r2SCAN+U predicts that FeOF (iron oxyfluoride) (C2, No. 5) has a magnetic moment per formula unit of 0.00 μB. HSE03 predicts that Co2MnSn (P4/mmm, No. 123) has a magnetic moment per formula unit of 6.94 μB. r2SCAN predicts that Na2Mg2Zr8In3N4 (P3m1) has a magnetic moment per formula unit of 0.00 μB. r2SCAN+rVV10 predicts that V2O5 (vanadium(V) oxide) (I-42d, No. 122) has a magnetic moment per formula unit of 0.00 μB.